Calculated properties

A 2D sheet of MoSeTe [P-3m1] (2-layer-thick film) was studied in PBE+D3(BJ), where its cleavage energy equals 0.6 J/m2.
A sheet of TaSnS2Se2 [Pm] (2 layers) was studied in PBE+D3(BJ), where its cleavage energy equals 0.4 J/m2.
A sheet of Mg2H2O3 [P-3m1] (1 layer) was studied in r2SCAN+D3(BJ), where its cleavage energy equals 0.6 J/m2.
A 2D sheet of BiSbSTe2 [R3m] (2-layer-thick film) was studied in PET-MAD-S 1.6+D3(BJ) (machine-learned potential), where its cleavage energy equals 0.4 J/m2.
Within r2SCAN+rVV10, a 2D sheet of GeSb2Se2Te2 [R3m] (thickness 1 layer) is found to have a cleavage energy of 0.4 J/m2.
Within rVV10, a 2D sheet of Bi4S3Se3 [Pm] (thickness 1 layer) is found to have a cleavage energy of 0.6 J/m2.
A 2D sheet of Hf2SSe3 [Pm] (3-layer-thick film) was studied in r2SCAN+D3(BJ), where its cleavage energy equals 0.3 J/m2.
A sheet of 4H-SnS2 [P63mc] (1 layer) was studied in PET-OMat-S+D3(BJ) (machine-learned potential), where its cleavage energy equals 0.3 J/m2.
Within rVV10, a sheet of GeBi2Te4 [R-3m] (2 layers) is found to have a cleavage energy of 0.4 J/m2.
A 2D sheet of ZrSSe [P3m1] (2-layer-thick film) was studied in r2SCAN+D3(BJ), where its cleavage energy equals 0.4 J/m2.
A 2D sheet of HfSnS4 [C2/m] (thickness 1 layer) was studied in PBE+D3(BJ), where its cleavage energy equals 0.3 J/m2.
Within PBE+D3(BJ), a sheet of HfTiSe2Te2 [P2/m] (1 layer) is found to have a cleavage energy of 0.5 J/m2.
Within PBE+D3(BJ), a 2D sheet of niobium diselenide [P6_3/mmc] (thickness 1 layer) is found to have a cleavage energy of 0.6 J/m2.
A 2D sheet of LuNbS6 [Pm] (2-layer-thick film) was studied in SevenNet-l3i5+D3(BJ) (machine-learned potential), where its cleavage energy equals 0.4 J/m2.
A sheet of PAsO4 [Pnma] (1 layer) was studied in PBE+D3(BJ), where its cleavage energy equals 0.8 J/m2.
Within MACE-MPA-0+D3(BJ) (machine-learned potential), a sheet of InGaSe2 [R3m] (1 layer) is found to have a cleavage energy of 0.3 J/m2.
Within LDA, a sheet of hexagonal GaTe [P63/mmc] (1 layer) is found to have a cleavage energy of 0.2 J/m2.
Within PBE+D3(BJ), a 2D sheet of SnPtS4 [P2/m] (2-layer-thick film) is found to have a cleavage energy of 0.4 J/m2.
A 2D sheet of HfZr3S8 [P-3m1] (thickness 1 layer) was studied in PBE+D3(BJ), where its cleavage energy equals 0.4 J/m2.
Within MACE-MPA-0+D3(BJ) (machine-learned potential), a sheet of InSbSe3 [C2/m] (2 layers) is found to have a cleavage energy of 0.3 J/m2.
A 2D sheet of Bi2Sb4Te9 [C2/m] (2-layer-thick film) was studied in PBE+D3(BJ), where its cleavage energy equals 0.5 J/m2.
A 2D sheet of SnZnS2 [R3m] (thickness 1 layer) was studied in rev-vdW-DF2, where its cleavage energy equals 0.3 J/m2.
A sheet of NaGeI3 [P21/m] (2 layers) was studied in MACE-MPA-0+D3(BJ) (machine-learned potential), where its cleavage energy equals 0.4 J/m2.
Within PBE+D3(BJ), a 2D sheet of In3GaSe3S [Pm] (thickness 1 layer) is found to have a cleavage energy of 0.3 J/m2.
A 2D sheet of MnBiSbTe4 [R3m] (thickness 1 layer) was studied in LDA, where its cleavage energy equals 0.3 J/m2.
A sheet of W2S3Se [C2/m] (2 layers) was studied in PBE+D3(BJ), where its cleavage energy equals 0.6 J/m2.
A sheet of TaS2 [R-3m] (3 layers) was studied in WC (remark: doubtful: it includes the strain energy of another functional's geometry), where its cleavage energy equals 0.1 J/m2.
Within r2SCAN+D3(BJ), a 2D sheet of germanium diselenide [P-3m1] (4-layer-thick film) is found to have a cleavage energy of 0.3 J/m2.
Within PBE+D2, a 2D sheet of 1T-cobalt ditelluride (2-layer-thick film) is found to have a cleavage energy of 0.8 J/m2.
Within PBE+D3(BJ), a 2D sheet of BiSbTe3 [Cm] (2-layer-thick film) is found to have a cleavage energy of 0.5 J/m2.
Within rev-vdW-DF2, a sheet of CdCl2 [R-3m] (2 layers) is found to have a cleavage energy of 0.2 J/m2.
A 2D sheet of 3R-molybdenum disulfide (2-layer-thick film) was studied in PBE+D3(BJ), where its cleavage energy equals 0.5 J/m2.